Crystal, Space group, System, Theory, Remark, Solution enthalpy referenced to the pure solute element [eV]
Sc5 Si3, P6₃/mcm, dilute-limit Mn incorporation, DFT-r2SCAN, it replaces Si; with a chemical potential of -2.16 eV for the replaced atom, 0.46